First-principles data

DFT (r2SCAN) run on ordered Rb0.5Na0.5O3 (space group C2/m) finished: theoretical band gap Eg = 0.0 eV
r²SCAN0 run on Ca2Fe2O5 (space group Pnma) finished: ΔHf = -2.6 eV per atom; vs experimental value: formation enthalpy = -511.3 kcal/mol, or -2.4636 eV/atom (298 K)
DFT (r2SCAN) run on (101) Mg7Zr surface (space group I4/mmm), terminated by half a layer of Mg over Mg, Mg, Mg and Zr finished: direction-averaged surface stress (tensile positive) = 0.3 N/m
DFT (r2SCAN) run on Mg2La2Cu2Si3Ge (space group C2) finished: crystal density = 5.245 g/cm3, ⟨dNN⟩ = 2.633 Å, a = 6.022 Å, cell parameter along the b axis = 10.67 Å, length of lattice vector c = 6.015 Å, interaxial angle β in the conventional cell = 90.51 deg
Boltzmann equation in r²SCAN run on RbMoBr4 (space group P21/c), temperature: 300 (remark: without scattering by spins) finished: average lattice thermal conductivity at room temperature from the Boltzmann transport equation with r2SCAN = 0.26 W/(m K), lowest directional κL at room temperature (r2SCAN, phonon BTE) = 0.15 W/(m K), highest-to-lowest directional ratio of lattice thermal conductivity κl at room temperature obtained by solving the BTE with r2SCAN force constants = 2.33
r²SCAN + SOC run on BaPtO2 (space group Cmcm), electrons (remark: The undoped crystal's own electrons and holes change the coefficient by 10 μV/K or more up to 10¹⁸ per cm³ at 900 K, and the second set's often at heavier doping and lower temperature too. Those values hang on the gap, and on giving electrons and holes the same relaxation time. r2SCAN usually makes a gap too narrow. HSE06 gives these bands a gap of 1.85 eV) finished: maximum power factor divided by relaxation time at room temperature with a Seebeck coefficient magnitude of at least 100 μV/K = 3.8 ×10¹⁰ W/(m K² s), maximum power factor divided by relaxation time at 600 K with a Seebeck coefficient magnitude of at least 100 μV/K = 11 ×10¹⁰ W/(m K² s)
r²SCAN+rVV10 run on CsTlWS4 (space group P21/m) finished: me* along b = 1.1 m_e, effective mass of electrons along the crystallographic a axis = 1.5 m_e, conduction-band effective mass normal to the (001) plane = 4.1 m_e
DFT (r2SCAN) run on NbCoRuGa (space group F-43m) finished: unscreened Drude plasma frequency ħω_p = 2.78 eV, first (lowest) plasmon energy = 16.04 eV, opaque-surface solar absorptance α_sol = 48 %, T_lum (film thickness 10 nm) = 18 %, avg. Im ε_inter for λ from 800 to 2500 nm = 20